Calculated properties

| Crystal | Space group | Functional | E_f [eV per atom] |
|---|---|---|---|
| CuMn3Sn2S8 | R3m | r2SCAN meta-GGA | -0.69 |
| Al2Ti7O15 | C2/m | r2SCAN meta-GGA | -3.26 |